{"compound": "Pnma IrSi(011) on R3m InSe(0001)", "method": "r²SCAN+rVV10", "shortest distance across [Å]": 2.58, "interface dipole [eV]": 0.48}
{"compound": "Im-3m lithium(100) grown on Fm-3m calcium oxide (100), fit 2", "method": "r²SCAN+rVV10", "shortest distance across [Å]": 1.92, "interface dipole [eV]": 2.00}
{"compound": "P6_3/mmc titanium(10-10) grown on P4_2/mnm tin dioxide (101)", "method": "r²SCAN+rVV10", "shortest distance across [Å]": 1.93, "interface dipole [eV]": -1.56}
{"compound": "Fm-3m TbTe(100) on P4mm PbTiO3(210)", "method": "r²SCAN+rVV10", "shortest distance across [Å]": 2.24, "interface dipole [eV]": 0.215}
{"compound": "Fm-3m cobalt disilicide (111) grown on Fm-3m calcium oxide (100)", "method": "r²SCAN+rVV10", "shortest distance across [Å]": 1.78, "interface dipole [eV]": 3.43}
{"compound": "I4/mcm pentamolybdenum trisilicide (101) grown on R-3 antimony triiodide (10-11)", "method": "r²SCAN+rVV10", "shortest distance across [Å]": 2.73, "interface dipole [eV]": -0.291}
{"compound": "Fm-3m platinum(100) grown on Pnma yttrium scandate (001), fit 4", "method": "r²SCAN+rVV10", "shortest distance across [Å]": 2.06, "interface dipole [eV]": 1.61}
{"compound": "P6_3/mmc Ti2AlN(0001) grown on Aem2 Bi2TeO5(100)", "method": "r²SCAN+rVV10", "shortest distance across [Å]": 1.92, "interface dipole [eV]": 0.127}
{"compound": "Cmcm Nb2B3(010) grown on Cc bismuth scandate (010)", "method": "r²SCAN+rVV10", "shortest distance across [Å]": 2.00}
{"compound": "I4_1md niobium phosphide (001) grown on P3_221 silica(01-11)", "method": "r²SCAN+rVV10", "shortest distance across [Å]": 2.20}
{"compound": "Im-3m radium(100) grown on F-43m aluminum arsenide (110)", "method": "r²SCAN+rVV10", "shortest distance across [Å]": 3.09, "interface dipole [eV]": -2.15}
{"compound": "Imma BaAg2(011) grown on P4_2/mnm magnesium fluoride (100)", "method": "r²SCAN+rVV10", "shortest distance across [Å]": 2.62, "interface dipole [eV]": -0.79}
{"compound": "Fm-3m lanthanum monotelluride (100) grown on Pna2_1 magnesium silicon nitride (010)", "method": "r²SCAN+rVV10", "shortest distance across [Å]": 2.36, "interface dipole [eV]": -0.30}
{"compound": "Fm-3m sodium oxide (110) grown on Cmc2_1 strontium bismuth tantalate (100)", "method": "r²SCAN+rVV10", "shortest distance across [Å]": 2.18}
{"compound": "F-43m NiMnSb(111) grown on R-3m KDyS2(0001)", "method": "r²SCAN+rVV10", "shortest distance across [Å]": 3.68, "interface dipole [eV]": 2.04}
{"compound": "Fd-3m ScNi2(110) grown on Cmc2_1 strontium pyroniobate (010)", "method": "r²SCAN+rVV10", "shortest distance across [Å]": 2.04, "interface dipole [eV]": 0.10}
{"compound": "Fm-3m Li2Se(111) on P42/mbc PdSe(110)", "method": "r²SCAN+rVV10", "shortest distance across [Å]": 2.62}
{"compound": "P6_3/mmc zinc(0001) grown on P4_2/mnm nickel fluoride (110)", "method": "r²SCAN+rVV10", "shortest distance across [Å]": 2.16, "interface dipole [eV]": -1.19}
{"compound": "P6_3/mmc neodymium(0001) grown on Cmcm sodium tetrafluoroaluminate (010)", "method": "r²SCAN+rVV10", "shortest distance across [Å]": 2.64, "interface dipole [eV]": 2.21}
{"compound": "Fm-3m silver(111) grown on F-43m zinc sulfide (111)A", "method": "r²SCAN+rVV10", "shortest distance across [Å]": 2.73, "interface dipole [eV]": 0.307}
{"compound": "Pm-3m ScPt(111) grown on R-3c alumina(0001)", "method": "r²SCAN+rVV10", "shortest distance across [Å]": 2.30, "interface dipole [eV]": -0.09}
{"compound": "I4/mcm dicobalt boride (110) grown on Pnma bismuth trifluoride (010)", "method": "r²SCAN+rVV10", "shortest distance across [Å]": 2.00, "interface dipole [eV]": -0.539}
{"compound": "Pm-3m HoHg(111) grown on R-3 nickel titanate (0001)", "method": "r²SCAN+rVV10", "shortest distance across [Å]": 2.22, "interface dipole [eV]": -0.57}
{"compound": "Pm-3m thorium monotelluride (111) grown on C2/c strontium dialuminate (100)", "method": "r²SCAN+rVV10", "shortest distance across [Å]": 2.21, "interface dipole [eV]": 1.32}
{"compound": "P-3m1 Ta2C(01-11) on Fm-3m CaSe(100)", "method": "r²SCAN+rVV10", "shortest distance across [Å]": 2.76, "interface dipole [eV]": 1.97}
{"compound": "P6_3/mmc titanium(10-11) grown on Fd-3m germanium(100)", "method": "r²SCAN+rVV10", "shortest distance across [Å]": 2.54, "interface dipole [eV]": -0.270}
{"compound": "P-4m2 InGaAs2(001) [zincblende (100)] grown on F-43m gallium arsenide (100), fit 2", "method": "r²SCAN+rVV10", "shortest distance across [Å]": 2.44}
{"compound": "Pnma cobalt monoboride (001) grown on Pnnm ruthenium diarsenide (010)", "method": "r²SCAN+rVV10", "shortest distance across [Å]": 2.12, "interface dipole [eV]": 0.07}
{"compound": "Pm-3m YPt3(110) grown on F-43m beryllium sulfide (110)", "method": "r²SCAN+rVV10", "shortest distance across [Å]": 2.25, "interface dipole [eV]": -0.01}
{"compound": "P4_2/mnm tantalum dioxide (101) grown on Pca2_1 zirconia(210), fit 2", "method": "r²SCAN+rVV10", "shortest distance across [Å]": 2.03, "interface dipole [eV]": 0.0959}
{"compound": "I4/mcm pentavanadium trisilicide (100) grown on Pm-3m Ca3SnO(100)", "method": "r²SCAN+rVV10", "shortest distance across [Å]": 2.10, "interface dipole [eV]": 2.08}
{"compound": "P6_3/mmc carbon(0001) grown on P4mm barium titanate (100)", "method": "r²SCAN+rVV10", "shortest distance across [Å]": 3.35, "interface dipole [eV]": 1.24}